Simulation summary

a learned potential, harmonic, at constant volume, on a structure that the potential relaxed and DFT didn't run on tetragonal ScMo (P4/nmm) finished: constant-volume heat capacity CV at 298 K (MLIP, harmonic approximation) = 46.2 J/(mol K)
DFT (r2SCAN) run on cubic Ba2ScVO6 (Fm-3m) finished: Cv(50 K) = 37 J/(mol K), Cv(100 K) = 94 J/(mol K), Cv(200 K) = 169 J/(mol K), Cv(298 K) = 204 J/(mol K), Cv(600 K) = 236 J/(mol K), Cv(1000 K) = 244 J/(mol K)
PBEsol+DMFT run on trigonal Rh2Al3 (P-3m1) finished: γel = 7.195 mJ/(mol K²)
DFT (r2SCAN) run on tetragonal Ca2MgAg4Ga3 (P-4m2) finished: formation energy relative to the convex hull = 88 meV per atom, atomization energy per atom = 2.87 eV/atom, DOS(EF) = 0.49 per eV per atom, bare linear specific-heat coefficient γb = 11.5 mJ/(mol K²), D_calc = 5.88 g/cm3
r2SCAN+rVV10 run on BaAuBi (I41md) finished: formation energy relative to the convex hull = 64 meV per atom, atomization energy per atom = 3.72 eV/atom, DOS(EF) = 0.12 per eV per atom, bare linear specific-heat coefficient γb = 0.84 mJ/(mol K²), D_calc = 9.19 g/cm3, formation enthalpy with spin-orbit coupling = -0.837 eV/atom
r2SCAN+U run on orthorhombic Sr3TiTaO7 (Imm2) finished: DOS(EF) = 0.11 per eV per atom, bare linear specific-heat coefficient γb = 3.0 mJ/(mol K²), D_calc = 6.13 g/cm3, formation enthalpy with spin-orbit coupling = -3.323 eV/atom
DFT (r2SCAN) run on orthorhombic SrHfO3 (Pnma) finished: phonon entropy at 50 K = 9.0 J/(mol K), phonon entropy at 100 K = 34.0 J/(mol K), phonon entropy at 200 K = 82.0 J/(mol K), phonon entropy at 298 K = 119.5 J/(mol K), phonon entropy at 600 K = 197.5 J/(mol K), phonon entropy at 1000 K = 259.0 J/(mol K) [experiment: standard entropy = 113 J/(mol K) (298 K)]
PBEsol+DMFT run on tetragonal Ti3Si2 (P4/mbm) finished: γel = 11.860 mJ/(mol K²)
DFT (r2SCAN) run on rhombohedral CaNiCuSi (R3m) finished: formation energy relative to the convex hull = 17 meV per atom, atomization energy per atom = 4.27 eV/atom, DOS(EF) = 0.38 per eV per atom, bare linear specific-heat coefficient γb = 3.60 mJ/(mol K²), D_calc = 4.56 g/cm3
r2SCAN+rVV10, harmonic run on orthorhombic SnSbP (Pbam) finished: first phonon band gap edge ratio from r2SCAN (upper/lower, 1 when there is no gap) = 1.05, E_ZPE (r2SCAN) = 30.8 meV per atom, vibrational entropy S_vib at 298 K (r2SCAN) = 110.4 J/(mol K)
DFT (r2SCAN) run on reedmergnerite (NaSi3BO8) finished: Cv(50 K) = 25 J/(mol K), Cv(100 K) = 70 J/(mol K), Cv(200 K) = 142 J/(mol K), Cv(298 K) = 192 J/(mol K), Cv(600 K) = 270 J/(mol K), Cv(1000 K) = 302 J/(mol K)
DFT (r2SCAN) run on Ca3Co4Ge4 (I-43m) finished: formation energy relative to the convex hull = 19 meV per atom, atomization energy per atom = 4.13 eV/atom, DOS(EF) = 0.52 per eV per atom, bare linear specific-heat coefficient γb = 13.5 mJ/(mol K²), D_calc = 5.58 g/cm3
DFT (r2SCAN) run on hexagonal HfRh3Ge2 (P63/mmc) finished: formation energy relative to the convex hull = 9 meV per atom, atomization energy per atom = 5.86 eV/atom, DOS(EF) = 0.26 per eV per atom, bare linear specific-heat coefficient γb = 3.66 mJ/(mol K²), D_calc = 11.56 g/cm3, formation enthalpy with spin-orbit coupling = -0.784 eV/atom
DFT (r2SCAN) run on rhombohedral Hf2CN (R-3m) finished: Cv(50 K) = 14.8 J/(mol K), Cv(100 K) = 36.4 J/(mol K), Cv(200 K) = 62.0 J/(mol K), Cv(298 K) = 77.2 J/(mol K), Cv(600 K) = 92.8 J/(mol K), Cv(1000 K) = 97.2 J/(mol K)
DFT (r2SCAN) run on orthorhombic TaMo7 (Immm) finished: formation energy relative to the convex hull = 3 meV per atom, atomization energy per atom = 5.99 eV/atom, DOS(EF) = 0.47 per eV per atom, bare linear specific-heat coefficient γb = 8.88 mJ/(mol K²), D_calc = 11.13 g/cm3, formation enthalpy with spin-orbit coupling = -0.071 eV/atom
PBEsol+DMFT run on NbW3Se6Te2 (P-6m2), -1.6% uniaxial strain along [1-100] finished: γel = 13.92 mJ/(mol K²)